{"formula": "SiPN₃", "sg": "P2₁", "xc": "DFT (r2SCAN)", "bulk modulus B_0 [GPa]": 147}
{"formula": "BaMg2Pt", "sg": "Cmcm", "xc": "DFT (r2SCAN)", "bulk modulus B_0 [GPa]": 38}
{"formula": "ZrFe₄Rh", "sg": "F4̄3m", "xc": "DFT (r2SCAN)", "bulk modulus B_0 [GPa]": 173}
{"formula": "RuRh₄Al₅", "sg": "P4/mmm", "xc": "PET-MAD-S 1.6 (machine-learned potential)", "bulk modulus B_0 [GPa]": 181}
{"formula": "BiSc(BO₃)₂", "sg": "R3̄", "xc": "r2SCAN+rVV10", "bulk modulus B_0 [GPa]": 155}
{"formula": "CuAgHgSiSe₂Te₂", "sg": "C2", "xc": "PET-OMat-S (machine-learned potential)", "bulk modulus B_0 [GPa]": 45}
{"formula": "NbRh2", "sg": "Cmmm", "xc": "DFT (r2SCAN)", "bulk modulus B_0 [GPa]": 256}
{"formula": "Al₃BP₃Sb", "sg": "Pmm2", "xc": "DFT-PBEsol", "bulk modulus B_0 [GPa]": 86}
{"formula": "Ti₆P₂N", "sg": "C2/m", "xc": "DFT (r2SCAN)", "bulk modulus B_0 [GPa]": 171}
{"formula": "FeSeS", "sg": "P2₁/c", "xc": "DFT (r2SCAN)", "bulk modulus B_0 [GPa]": 138}
{"formula": "Cu₂Au₈Al", "sg": "C2/m", "xc": "DFT (r2SCAN)", "bulk modulus B_0 [GPa]": 150}
{"formula": "Zn2GaAlAs2S2", "sg": "Pm", "xc": "DFT (r2SCAN)", "bulk modulus B_0 [GPa]": 74}
{"formula": "Ti2PtGa", "sg": "P4/mmm", "xc": "DFT (r2SCAN)", "bulk modulus B_0 [GPa]": 161}
{"formula": "SiSe₂", "sg": "P4₂/nmc", "xc": "r2SCAN+rVV10", "bulk modulus B_0 [GPa]": 33}
{"formula": "Ba₂CaSe₃", "sg": "P3̄m1", "case": "in the Ba₂CaS₃ lattice", "xc": "SevenNet-0+D3(BJ) (machine-learned potential)", "bulk modulus B_0 [GPa]": 71}
{"formula": "HfVGa", "sg": "Imma", "xc": "DFT (r2SCAN)", "bulk modulus B_0 [GPa]": 123}
{"formula": "In₆WO₁₂", "sg": "R3̄", "case": "nonmagnetic calculation", "xc": "DFT (r2SCAN)", "bulk modulus B_0 [GPa]": 174}
{"formula": "HfSn₆S₈", "sg": "Fm3̄m", "xc": "DFT (r2SCAN)", "bulk modulus B_0 [GPa]": 52}
{"formula": "ordered ZrSe₁.₅S₁.₅", "sg": "Pm", "xc": "r2SCAN+rVV10", "bulk modulus B_0 [GPa]": 38}
{"formula": "C28H22N2Nd2O18", "sg": "P-1", "xc": "r2SCAN+rVV10", "bulk modulus B_0 [GPa]": 30}
{"formula": "Ta₃Mo₂Pt", "sg": "P4/mmm", "xc": "DFT (r2SCAN)", "bulk modulus B_0 [GPa]": 245}
{"formula": "Ag₂ZrSSe₂", "sg": "Cmc2₁", "xc": "PET-OMAD-S (machine-learned potential)", "bulk modulus B_0 [GPa]": 36}
{"formula": "Y4GaS3", "sg": "I4/mmm", "xc": "DFT (r2SCAN)", "bulk modulus B_0 [GPa]": 84}
{"formula": "rock-salt YS", "sg": "Fm3̄m", "xc": "PBEsol, Reuss's bound at 300 K, on the crystal relaxed again in that", "bulk modulus B_0 [GPa]": 99, "measured": "bulk modulus 93 GPa"}